First-principles data

Formula & Space group & Functional & Energy relative to the Pnma structure [meV/atom] \\
\hline
rutile SnO2 & P42/mnm & r²SCAN+D3(BJ)-ATM & -167.2 \\